{"formula": "LiBaVCl6", "sg": "P312, No. 149", "xc": "r2SCAN+U+rVV10 shifted to the HSE06 gap", "refractive index at long wavelengths": 1.75, "electronic permittivity": 3.06, "refractive index at 589 nm": 1.79, "birefringence at long wavelengths": 0.002, "birefringence at 589 nm": 0.001, "Abbe number": 27}
{"formula": "Ge5C3", "sg": "Cm", "case": "+2% biaxial strain in the (001) plane", "xc": "GGA-PBEsol", "lowest optical phonon at the zone centre (negative if imaginary) [cm⁻¹]": 75.47}
{"formula": "LaPd2Zn4", "sg": "P42/mnm", "xc": "r²SCAN", "reflectance (450 nm) [%]": 53, "reflectance (550 nm) [%]": 56, "reflectance (633 nm) [%]": 59, "reflectance (650 nm) [%]": 59}
{"formula": "magnesium indium oxide", "sg": "Cmce, No. 64", "xc": "vdW-DF2", "formation energy [eV/atom]": -2.05}
{"formula": "CsYS2", "sg": "R-3m", "xc": "HSE", "density [g/cm³]": 4.092, "mean distance to the nearest neighbour [Å]": 2.949, "lattice constant a [Å]": 4.086, "lattice constant c [Å]": 24.07, "mean distance from the Y site to its 6 nearest neighbours [Å]": 2.772}
{"formula": "NbPd6In", "sg": "P4/mmm, No. 123", "xc": "r²SCAN", "field gradient Vzz (Nb) [×10²¹ V/m²]": 0.85, "field gradient's asymmetry (Nb)": 0.00, "quadrupole coupling size (Nb) [MHz]": 6.57, "highest NQR line (Nb) [MHz]": 1.10, "field gradient Vzz (In) [×10²¹ V/m²]": 1.23, "field gradient's asymmetry (In)": 0.00}
{"formula": "lead sesquioxide", "sg": "P21/c, No. 14", "xc": "GGA-PBEsol", "formation energy [eV/atom]": -1.00, "experimental value": "formation enthalpy = -491.7 kJ/mol (298 K)"}
{"formula": "U4Al7Si5", "sg": "I4/mmm", "case": "(101) surface, ending in half a plane of Al2Si2 over U2Al", "xc": "r²SCAN", "outer atoms move out from slab middle (Al) [Å]": -0.10, "outer atoms move out from slab middle (Si) [Å]": -0.43}
{"formula": "Ce2O2S", "sg": "P-3m1, No. 164", "xc": "HSE", "calculated band gap [eV]": 2.32}
{"formula": "IrGe", "sg": "Pnma, No. 62", "case": "+3.6% shear strain between [100] and [001]", "xc": "vdW-DF2", "density of states within about 0.2 eV of the Fermi level [states/eV per atom]": 0.493, "energy relative to the unstrained cell [meV/atom]": 3.855, "shear stress [GPa]": 1.958}
{"formula": "Ti2CP", "sg": "P63/mmc, No. 194", "xc": "r²SCAN", "nearest neighbours (Ti–C) [Å]": 2.18, "nearest neighbours (Ti–P) [Å]": 2.50}
{"formula": "AsNbO4", "sg": "P-1", "case": "Ni substituting for As, 1 in 6", "xc": "DSH", "net spin moment of the cell [μB]": 3, "largest spin moment on one atom [μB]": 1.828}